Computed values

At the PET-OMAD-S (machine-learned potential) level, rhombohedral Be4Zn4S5Se3 [#160] shows a shear modulus (Hill average) of 40.78 GPa, a Young's modulus (Hill average) of 104.0 GPa, an elastic constant C11 of 131.1 GPa, an elastic constant C12 of 52.39 GPa, an elastic constant C13 of 41.28 GPa and an elastic constant C33 of 161.9 GPa. According to optB88-vdW, the orthorhombic GaAl2PAs2(001) surface [#71] (22.7-Å-thick slab) (remark: doubtful: it includes the strain energy of another functional's geometry) has a surface energy of 0.79 J/m². According to r²SCAN+rVV10, the (310) surface of ScTeSe4 [C2/m] (ending in half a plane of Te over Se) has a tensile surface stress averaged over directions of 0.1 N/m. At the r2SCAN meta-GGA level, the neutral Hg vacancy (V_Hg) (site 1 of 2) in trigonal MgHg2Zn5S8 [#156] (48 atoms per supercell, pure elements as reference) shows a formation energy of 2.40 eV. According to r²SCAN shifted to the HSE06 gap, triclinic Sr2Cu(SeO3)3 [#2] has a refractive index at long wavelengths of 1.80, an electronic permittivity of 3.24, a refractive index at 589 nm of 1.83, a birefringence at long wavelengths of 0.057, a birefringence at 589 nm of 0.069 and a Abbe number of 37. According to PBEsol+DMFT, rhombohedral YMn2Hg [#160] has a largest lasting moment of a d shell in the paramagnet of 2.255 μB and a largest instantaneous moment of a d shell of 2.905 μB. At the HSE06 hybrid DFT level, tetragonal SrZn2As2 [#139] shows a computed band gap of 0.72 eV. According to r²SCAN with HSE06 band edges, Al on the Zn site (Al_Zn) in minrecordite CaZn(CO3)2 (remark: further charges may be stable) has a transition level above valence band (+1/0) of 4.37 eV and a transition level below conduction band (+1/0) of 1.81 eV. According to r²SCAN + SOC, p-type carriers in byströmite (magnesium antimonate) has a highest power factor over relaxation time (300 K) of 5.0 ×10¹⁰ W/(m K² s), a highest power factor over relaxation time (600 K) of 12 ×10¹⁰ W/(m K² s) and a highest power factor over relaxation time (900 K) of 21 ×10¹⁰ W/(m K² s). At the r²SCAN+rVV10 level, a P4/mmm Ba2Nb5O9(001)/Fm-3m Au(100) stack shows a work of separation of 1.67 J/m², a shortest distance across of 3.54 Å and a contact potential of -3.03 eV. According to r2SCAN meta-GGA, a dilute Y impurity in A15 Mo3Ge [#223] (remark: it replaces Mo) has a heat of solution at saturation of 2.55 eV and a change of volume of 8.7 Å³ per solute atom. According to r2SCAN meta-GGA, YSeF [P4/nmm] has a shear modulus of 52.1 GPa, a Young's modulus of 133 GPa, a Poisson ratio of 0.28, a density of 5.84 g/cm³, a hydrostatic bulk modulus of 98.7 GPa and a universal anisotropy index of 0.26. At the r2SCAN meta-GGA level, La2RhCu4Ga3 [P-4m2] shows a mean Bader basin volume (La) of 21.6 Å³, a mean Bader basin volume (Rh) of 20.5 Å³, a mean Bader basin volume (Cu) of 16.0 Å³ and a mean Bader basin volume (Ga) of 17.6 Å³. At the r2SCAN meta-GGA level, Ag5BiF8 [C2/m] shows a computed band gap of 1.95 eV. At the r²SCAN+rVV10 level, monoclinic CsBiGeS4 [#14] shows a formation energy of -0.79 eV per atom. According to r2SCAN meta-GGA, orthorhombic CrAg3S4 [#42] has a net magnetic moment of 0.13 μB per atom.